Simulation summary

compound, space group, theory, result
La10S19, "P4_2/n, #86", r2SCAN, ab-plane hole mass 1.4 mₑ
PbIn2S4, Pnma, r2SCAN, hole effective mass along [010] 1.3 mₑ; hole effective mass along the c axis 2.1 mₑ; effective mass of holes in the a direction 2.5 mₑ
C11H16N2O4S, "P2_1, #4", r²SCAN+rVV10, hole effective mass along [010] 2.7 mₑ; hole effective mass at 2° from the a axis 15 mₑ
Cu3TaTe2Se2, Cmm2, r²SCAN+rVV10, effective mass of holes in the a direction 0.38 mₑ; hole effective mass along the c axis 0.53 mₑ; hole effective mass along [010] 0.81 mₑ
CaLa2CrO6, "P-1, #2", r²SCAN+U, hole eff. mass (18° from [111]) 7.9 mₑ; hole eff. mass (7° from [1−10]) 13 mₑ; hole eff. mass (21° from [01−1]) 16 mₑ
Ca3V2O3S4, P63, r2SCAN, ab-plane hole mass 37 mₑ; hole effective mass along the c axis 0.63 mₑ
mullite-type Al5O6(BO3), -, r2SCAN, hole effective mass along the c axis 4.5 mₑ; effective mass of holes in the a direction 19 mₑ
NaNbO3, "Pmc2_1, #26", r2SCAN, effective mass of holes in the a direction 2.5 mₑ; hole effective mass along [010] 4.5 mₑ; hole effective mass along the c axis 4.8 mₑ
Cs2ZrF6, "P-3m1, #164", r2SCAN, ab-plane hole mass 30 mₑ; hole effective mass along the c axis 27 mₑ
PbMnBr6, P-31m, r²SCAN+U+rVV10, ab-plane hole mass 1.9 mₑ; hole effective mass along the c axis 0.53 mₑ
SrCuScSe3, P21/m, r2SCAN, hole effective mass along [010] 0.38 mₑ; hole eff. mass (11° from [101]) 2.8 mₑ; hole eff. mass (6° from [10−1]) 17 mₑ
CsMo3O9, C2/m, r²SCAN+U, hole effective mass along [010] 0.38 mₑ; hole effective mass along the c axis 4.9 mₑ
Cs2Li2P2Se6, C2/m, r²SCAN+rVV10, hole effective mass along [010] 0.56 mₑ; hole eff. mass (2° from [10−1]) 1.8 mₑ; effective mass of holes at 25° to the ab-plane normal 4.5 mₑ
LiInThCl6, P-31c, r²SCAN+rVV10, ab-plane hole mass 1.4 mₑ; hole effective mass along the c axis 0.75 mₑ
HgBr2·H2O, Cmc21, r²SCAN+rVV10, hole effective mass along the c axis 1.5 mₑ; effective mass of holes in the a direction 1.7 mₑ; hole effective mass along [010] 6.7 mₑ
Rb2CePuS4, "P2/m, #10", r²SCAN+rVV10, hole effective mass along [010] 20 mₑ
NiTeO4, Imma, r²SCAN+U+rVV10, hole effective mass along [010] 1.2 mₑ; effective mass of holes in the a direction 1.9 mₑ
C14H18BrClN2, P-1, r²SCAN+rVV10, effective hole mass along a direction 17 degrees from the crystallographic b axis 32 mₑ
Rb2Os3TaO12, "R-3m, #166", r2SCAN, ab-plane hole mass 2.9 mₑ; hole effective mass along the c axis 5.2 mₑ
K3Ac2NpSe6, "C2/m, #12", r²SCAN+rVV10, effective mass of holes in the a direction 4.2 mₑ; hole effective mass along [010] 41 mₑ
BaGd2Si3O10, "P2_1/m, #11", r2SCAN, m_h at 2° to [001] 4.6 mₑ; hole effective mass along [010] 4.8 mₑ; m_h at 2° to the (100) plane normal 20 mₑ
BaIn2SnBr6, "R3, #146", r²SCAN+rVV10, ab-plane hole mass 1.8 mₑ; hole effective mass along the c axis 2.3 mₑ
MnSeO4·H2O, C2/c, r²SCAN+U, hole eff. mass (2° from [10−1]) 5.1 mₑ; hole effective mass along [010] 8.0 mₑ; hole eff. mass (5° from [101]) 9.7 mₑ
RbCrTeO6, "P312, #149", r2SCAN, ab-plane hole mass 6.8 mₑ
stibnite Sb2S3, Pnma, r²SCAN+rVV10, hole effective mass along [010] 0.74 mₑ; hole effective mass along the c axis 1.0 mₑ; effective mass of holes in the a direction 1.8 mₑ
LiDyP4O12, "C2/c, #15", r2SCAN, hole effective mass along the c axis 14 mₑ; hole effective mass along a* 22 mₑ; hole effective mass along [010] 29 mₑ
C12H21BrO3, "P-1, #2", r²SCAN+rVV10, effective hole mass along a direction 6 degrees from the crystallographic b axis 9.5 mₑ; hole effective mass at 17° from the a axis 31 mₑ; effective mass of holes at 7° to the ab-plane normal 46 mₑ
Ac4CuO7, "C2/m, #12", r2SCAN, hole effective mass along [010] 0.24 mₑ; hole effective mass at 3° from the a axis 4.1 mₑ
Eu6TeO12, R-3, r2SCAN, ab-plane hole mass 14 mₑ; hole effective mass along the c axis 3.0 mₑ
Sr(SCN)2, "C2/c, #15", r2SCAN, hole effective mass at 34° from the a axis 1.2 mₑ; hole effective mass along [010] 1.9 mₑ; effective mass of holes at 34° to the ab-plane normal 19 mₑ
Rb3RuO3, "Cmcm, #63", r2SCAN, hole effective mass along the c axis 9.0 mₑ
Cs2CaPu3O12, "P-1, #2", r2SCAN, hole mass 22° off the (010) normal 6.1 mₑ; hole eff. mass (2° from [10−1]) 20 mₑ